CuAu-ordered AlAs2In (space group P-4m2) by r2SCAN+rVV10 => unit cell volume 100.9 Å³, number of formula units Z 1
CeCuOTe (space group P4/nmm) by SevenNet-l3i5 (machine-learned potential) => unit cell volume 155.0 Å³, number of atoms in the cell 8
Pb2HfTiO6 (space group P4/mmm) by PBEsol => unit cell volume 130.0 Å³, number of formula units Z 1, volume per atom 13.00 Å³
sodium niobium oxide NaNbO3 (space group R3c) by PBEsol => unit cell volume (hexagonal axes) 357.9 Å³, number of atoms in the cell 30
Au2AgSn (space group I-4m2) by LDA => unit cell volume (8 atoms) 143.9 Å³
chromium indium arsenide Cr2InAs3 (space group P-3m1) by r2SCAN+rVV10 => unit cell volume (Z = 1) 111.7 Å³
cobalt manganese oxide CoMnO2 (space group R-3m) by r2SCAN+U => unit cell volume (hexagonal axes) 123.5 Å³, number of formula units Z 3, volume per atom 10.29 Å³
cesium copper manganese iodide Cs2CuMnI6 (space group I4/mmm) by SevenNet-0 (machine-learned potential) => unit cell volume (Z = 2) 853.5 Å³
magnesium niobium oxide Mg3Nb2O8 (space group P2/c) by PBE0 => unit cell volume 295.6 Å³, number of atoms in the cell 26
Ti2CrPd intermetallic (space group P4/mmm) by r2SCAN => unit cell volume 58.80 Å³, number of atoms in the cell 4
ZnTe (space group I4/m) by r2SCAN => unit cell volume (16 atoms) 544.1 Å³, volume per atom 34.01 Å³
rock-salt AsSc by PBEsol => unit cell volume 159.0 Å³, number of formula units Z 4
olivine MgNiO4Si by r2SCAN+U => unit cell volume (Z = 4) 285.6 Å³, volume per atom 10.20 Å³
lanthanum tantalum oxide LaTaO4 (space group Pmn2_1) by r2SCAN => unit cell volume (12 atoms) 291.9 Å³
CNNaO (space group Pnma) by PBE => unit cell volume (16 atoms) 324.6 Å³, volume per atom 20.29 Å³
La2Pd3Al intermetallic (space group P6_3/mmc) by r2SCAN => unit cell volume 242.4 Å³, number of atoms in the cell 12, volume per atom 20.20 Å³
ordered In2S1.5Te1.5 (space group P2/m) by PBE+D3(BJ) => unit cell volume 263.0 Å³, number of atoms in the cell 10
AlAs3B2 (space group P6_3mc) by PBEsol => unit cell volume (Z = 2) 197.5 Å³
La2Cu3 intermetallic (space group Cmcm) by r2SCAN => unit cell volume 449.0 Å³, number of formula units Z 4
AsAuCu2S4 (space group P-42m) by PET-OMat-S (machine-learned potential) => unit cell volume 160.4 Å³, number of atoms in the cell 8
Nb2Mn3Rh intermetallic (space group P6_3/mmc) by HISS (remark: doubtful: it relaxed to a cell whose proportions differ from the given one's by over 8%) => unit cell volume (12 atoms) 161.6 Å³
NbV3Mo2Al2 intermetallic (space group C2) by r2SCAN => unit cell volume 236.5 Å³, number of formula units Z 2
BLiO4Ti (space group I-4) by r2SCAN => unit cell volume 150.4 Å³, number of atoms in the cell 14, volume per atom 10.74 Å³
titanium niobium tantalum carbide TiNb2TaC4 (space group P2/m) by r2SCAN => unit cell volume (8 atoms) 87.76 Å³
Mg3ZrRh4 intermetallic (space group P4/mmm) by PBEsol => unit cell volume 121.7 Å³, number of atoms in the cell 8
ordered Hf0.5Ti0.5SeTe (space group P-3m1) by LDA => unit cell volume (6 atoms) 139.4 Å³
Au2Pb2BiSb (space group P-4m2) by r2SCAN => unit cell volume 168.2 Å³, number of formula units Z 1, volume per atom 28.03 Å³
Mg4Pd3Cu intermetallic (space group Cmcm) by r2SCAN => unit cell volume (32 atoms) 500.2 Å³
InMoN2 (space group R-3m) by MACE-MPA-0 (machine-learned potential) => unit cell volume (hexagonal axes) 146.1 Å³, number of formula units Z 3, volume per atom 12.18 Å³
Cs2CuF4 (space group I4/mmm) by r2SCAN => unit cell volume 341.5 Å³, number of formula units Z 2
CsAlSiO4 (space group F-43m) by r2SCAN => unit cell volume 469.3 Å³, number of formula units Z 4
half-Heusler MnPtSn by PBEsol => unit cell volume (Z = 4) 229.2 Å³